Simulation summary

crystal & symmetry & theory & result \\
\hline
KHgSb & P63/mmc & DFT-PBEsol & cell volume V (6 atoms) 201.1 Å³; volume per atom 33.52 Å³ \\
triclinic strontium niobium oxide Sr₁₄Nb₆O₂₉ & P1 & DFT-HSE06 & volume of the unit cell (Z = 1) 764.9 Å³; volume per atom 15.61 Å³ \\
BiSbSTe2 & R3m & PBE+D3(BJ) & unit cell volume (hexagonal axes, 15 atoms) 439.0 Å³ \\
orthorhombic zinc iridium molybdenum sulfide ZnIrMoS₄ & Imm2 & DFT-r2SCAN & volume of the unit cell (Z = 4) 509.3 Å³ \\
CsCl-type cesium fluoride & - & DFT-r2SCAN & cell volume V (2 atoms) 47.98 Å³; volume per atom 23.99 Å³ \\
tetragonal CoNi₂Fe₂ intermetallic & I4/mmm & MACE-MPA-0 (machine-learned potential) & conventional cell volume (10 atoms) 115.3 Å³ \\
monoclinic Ge₄SeS₃ & Cm & rev-vdW-DF2 & unit-cell volume 386.0 Å³; number of formula units Z 2 \\
Hg2(OH)F3·H2O & P21/m & r2SCAN+rVV10 & unit cell volume (Z = 2) 230.2 Å³ \\
monoclinic Ba₃Au₄Cu₂ intermetallic & C2/m & DFT-r2SCAN & cell volume V (Z = 2) 488.9 Å³; volume per atom 27.16 Å³ \\
tetragonal BaZrIn₆ intermetallic & P4/mmm & PET-OMat-S (machine-learned potential) & unit-cell volume 216.5 Å³; number of formula units Z 1 \\
MgAg5Al2 & Fmm2 & DFT-r2SCAN & volume of the conventional unit cell 538.6 Å³; number of formula units Z 4 \\
trigonal silicon diselenide (SiSe₂) & P-3m1 & HSE06+D3(BJ) & cell volume V (Z = 1) 60.41 Å³ \\
Ti5Pd4In & Pmmm & DFT-r2SCAN & volume of the conventional unit cell (10 atoms) 161.7 Å³; volume per atom 16.17 Å³ \\
tetragonal Au₆Ag intermetallic & P4/mmm & EAM (force field) & unit cell volume (Z = 1) 126.5 Å³ \\
orthorhombic Nb₂CrCN₂ & Immm & DFT-HSE06 & conventional cell volume (12 atoms) 122.7 Å³; volume per atom 10.23 Å³ \\
trigonal zinc silicate (Zn₂SiO₄) & P-3m1 & DFT (LDA) & unit cell volume 144.1 Å³; number of atoms in the cell 14 \\